{"formula": "C₈H₆EuNO₈", "sg": "P1̄", "xc": "r²SCAN+rVV10", "average Bader volume per N atom [Å³]": 9.5, "average Bader volume per H atom [Å³]": 4.1, "average Bader volume per Eu atom [Å³]": 14.8, "average Bader volume per C atom [Å³]": 8.6, "average Bader volume per O atom [Å³]": 15.8}
{"formula": "Ruddlesden–Popper NaNdTiO₄", "sg": "P4/nmm", "xc": "r²SCAN", "average LO phonon energy [meV]": 65}
{"formula": "PbCdSnS₃", "sg": "P3m1", "case": "(0001) in-plane biaxial strain of -1.5%", "xc": "LDA", "strain energy Es [meV per atom]": 3.240, "⟨σ∥⟩ (tension positive) [GPa]": -1.522}
{"formula": "Ti₂NbC", "sg": "C2/m", "xc": "HISS", "wavenumber of the lowest-lying optical phonon at the Brillouin zone centre (negative if imaginary) [cm^-1]": 47.69}
{"formula": "tricalcium dinitride", "sg": "P3̄m1", "xc": "r²SCAN", "a-axis length [Å]": 3.881, "cell length c [Å]": 6.565, "ρ [g/cm^3]": 2.875, "average nearest-neighbor distance [Å]": 2.417, "measured": "Ca3N2 (Ia-3): density 2.62 g/cm³"}
{"formula": "non-crystalline Se₀.₆₈Ge₀.₂₁Te₀.₁₁", "xc": "r²SCAN+rVV10", "remark": "a learned potential made the glass", "electronic dielectric constant": 7.28, "static dielectric constant (electronic + ionic)": 9.96}
{"formula": "YAgTe₂", "sg": "P3̄m1", "xc": "LDA", "wavenumber of the lowest-lying optical phonon at the Brillouin zone centre (negative if imaginary) [cm^-1]": 64.51}
{"formula": "Cd₀.₄₃₇₅Mg₀.₅₆₂₅S₀.₅Se₀.₅/Zn₀.₂₅Cd₀.₁₈₇₅Mg₀.₅₆₂₅Se heterostructure, coherently strained to (001)-oriented InP", "xc": "HSE06 + spin-orbit coupling", "conduction band discontinuity ΔEc (positive if higher in the second layer) [eV]": 0.186, "valence band discontinuity ΔEv (positive if higher in the first layer) [eV]": -0.242, "theoretical band gap of the first layer [eV]": 2.753, "theoretical band gap of the second layer [eV]": 2.698}
{"formula": "Fe₆GaSi", "sg": "P4/mmm", "xc": "r²SCAN", "reflectivity at 450 nm [%]": 54, "reflectivity at 550 nm [%]": 65, "reflectivity at 633 nm [%]": 68, "reflectivity at 650 nm [%]": 67}
{"formula": "(101̄0)-oriented Rb₂LiRhBr₆ surface", "sg": "P3̄m1", "case": "18.9 Å thick", "xc": "HSE06", "average nearest-neighbor distance [Å]": 2.720, "film thickness (nucleus to nucleus) [Å]": 16.94, "separation of the closest pair of atoms [Å]": 2.492}
{"formula": "Ca₃HfZr₂N₆", "sg": "C2/m", "case": "Hf-site vacancy (V_Hf)", "xc": "r²SCAN with HSE06 band edges", "remark": "further charges may be stable", "(2+/4−) transition level above the valence band [eV]": 0.85, "(2+/4−) transition level below the conduction band [eV]": 0.56}
{"formula": "2H-WTe2", "sg": "P63/mmc", "xc": "r²SCAN+rVV10", "E_f [eV atom⁻¹]": -0.1, "measured": "WTe2 (Pmn21): formation enthalpy -38 kJ/mol, or -0.131 eV/atom (single crystal, 298.15 K, fluorine combustion calorimetry)"}
{"formula": "Zr₅Cu₄Zn", "sg": "P4/mmm", "xc": "r²SCAN", "remark": "metallic, and in good metals electrons carry most of the heat", "Pugh's ratio B/G": 3.14, "longitudinal sound velocity [km s⁻¹]": 4.83, "transverse acoustic velocity [km s⁻¹]": 2.28, "mean sound velocity vm [km s⁻¹]": 2.57, "Debye temperature (ΘD) [K]": 294, "glass limit of κ_lat [W m⁻¹ K⁻¹]": 0.77}
{"formula": "orthorhombic Ag₃Sn(100)/orthorhombic LaInO₃(110)", "xc": "r²SCAN+rVV10", "shortest interatomic distance across the interface [Å]": 2.11, "interfacial dipole energy [eV]": 1.24}
{"formula": "CuPS", "sg": "Pnma", "xc": "r²SCAN", "E_f [eV atom⁻¹]": -0.2}
{"formula": "Zn₂PN₃", "sg": "Cmc2₁", "xc": "HSE06", "net spin moment [μ_B/atom]": 0.0}